Simulation summary

TcReTaSb (P4/nmm, #129) was studied in r2SCAN+rVV10, where its cell volume equals 129.6 Å³ and its number of formula units Z equals 2.
Within optB88-vdW, rock-salt CaTe (Fm3̄m, #225) is found to have a cell volume of 260.0 Å³ and a number of atoms in the cell of 8.
ordered Zr₀.₅Ti₀.₅Zn₂ (F4̄3m, #216) was studied in DFT-PBEsol, where its cell volume equals 367.0 Å³ and its number of atoms in the cell equals 24.
Within rVV10, Hg2I4BrCl (P1) is found to have a cell volume (8 atoms) of 296.6 Å³.